Computed values

When triclinic C22H24N4NiO8 in P-1 is calculated with r2SCAN+rVV10, the single-crystal elastic constant C11 is 27.1 GPa, the single-crystal elastic constant C12 is 16.7 GPa, the single-crystal elastic constant C13 is 12.4 GPa, the single-crystal elastic constant C22 is 69.3 GPa, the single-crystal elastic constant C23 is 19.4 GPa and the single-crystal elastic constant C33 is 44.3 GPa.
We ran DFT-r2SCAN on orthorhombic VNbAs in Pnma and found that its single-crystal elastic constant C11 is 301 GPa, its single-crystal elastic constant C12 is 184 GPa, its single-crystal elastic constant C13 is 131 GPa, its single-crystal elastic constant C22 is 270 GPa, its single-crystal elastic constant C23 is 137 GPa and its single-crystal elastic constant C33 is 340 GPa.
We ran DFT-r2SCAN on orthorhombic Sn2Mn8B3 in Pmmn and found that its single-crystal elastic constant C44 is 70.2 GPa, its single-crystal elastic constant C55 is 73.6 GPa and its single-crystal elastic constant C66 is 110 GPa.
When polar Dion–Jacobson phase Nb2NdCsO7 is calculated with DFT-r2SCAN, the single-crystal elastic constant C44 is 82.6 GPa, the single-crystal elastic constant C55 is 27.2 GPa and the single-crystal elastic constant C66 is 25.6 GPa.